[r²SCAN] YNi2Te3 (space group #11): mean ε2 over 800–2500 nm (interband only, no Drude term) = 21
[r²SCAN] RhPdGe2 (space group #11): mean ε2 over 800–2500 nm (interband only, no Drude term) = 22
[r²SCAN] YbAlB4 (space group Cmmm): mean ε2 over 800–2500 nm (interband only, no Drude term) = 31
[r²SCAN] Y3Ir2AuIn3 (space group #189): mean ε2 over 800–2500 nm (interband only, no Drude term) = 28
[r²SCAN] LaMgAg2Al2 (space group P-3m1): mean ε2 over 800–2500 nm (interband only, no Drude term) = 32
[r²SCAN] ZrZnIn (space group #12): mean ε2 over 800–2500 nm (interband only, no Drude term) = 27
[r²SCAN] Sc6SbAs2Se3 (space group #12): mean ε2 over 800–2500 nm (interband only, no Drude term) = 8.0
[r²SCAN] TaRh2Pt3 (space group #70): mean ε2 over 800–2500 nm (interband only, no Drude term) = 84
[r²SCAN] Nb2RhGa (space group #47): mean ε2 over 800–2500 nm (interband only, no Drude term) = 36
[r²SCAN] ScPd6Tl (space group #123): mean ε2 over 800–2500 nm (interband only, no Drude term) = 34
[r²SCAN] ZrPd8Zn2 (space group C2/m): mean ε2 over 800–2500 nm (interband only, no Drude term) = 44
[r²SCAN] BaPt5Ga2 (space group #71): mean ε2 over 800–2500 nm (interband only, no Drude term) = 28
[r²SCAN] YGa2 (space group Imma): mean ε2 over 800–2500 nm (interband only, no Drude term) = 31
[r²SCAN] TiCrB4 (space group P6/mmm): mean ε2 over 800–2500 nm (interband only, no Drude term) = 37
[r²SCAN] SrRh6Se8 (space group R-3): mean ε2 over 800–2500 nm (interband only, no Drude term) = 22
[r²SCAN] Ta4ZnGeC2 (space group P-6m2): mean ε2 over 800–2500 nm (interband only, no Drude term) = 45
[r²SCAN] Y3Pd4Ge4 (space group #71): mean ε2 over 800–2500 nm (interband only, no Drude term) = 22
[r²SCAN] SrMgIr (space group #62): mean ε2 over 800–2500 nm (interband only, no Drude term) = 25
[r²SCAN] Ba6Ag5Zn (space group #65): mean ε2 over 800–2500 nm (interband only, no Drude term) = 8.0
[r²SCAN] Y2Mg3Zn3 (space group R3m): mean ε2 over 800–2500 nm (interband only, no Drude term) = 23
[r²SCAN] Ti2Ru3Al (space group #123): mean ε2 over 800–2500 nm (interband only, no Drude term) = 9.7
[r²SCAN] Hf3Rh5 (space group #55): mean ε2 over 800–2500 nm (interband only, no Drude term) = 39
[r²SCAN] YPd2Au8 (space group C2/m): mean ε2 over 800–2500 nm (interband only, no Drude term) = 41
[r²SCAN] SmRhSi3 (space group #107): mean ε2 over 800–2500 nm (interband only, no Drude term) = 32